MnGe$_{2}$SeTe$_{2}$ in P3m1, no. 156 was studied in rVV10 (remark: not the ground state), where its cell volume (Z = 1) equals 156.6 Å³.

Within PET-MAD-S 1.6 (machine-learned potential), HfNbCN in R3m is found to have a cell volume (hexagonal axes) of 138.7 Å³ and a number of atoms in the cell of 12.

nickel(III) fluoride in Imma, no. 74 was studied in r2SCAN+U, where its unit cell volume equals 481.0 Å³, its number of formula units Z equals 8 and its volume per atom equals 15.03 Å³.

Within r²SCAN, FeCo in P-3m1 is found to have a conventional cell volume of 136.6 Å³ and a number of atoms in the cell of 12.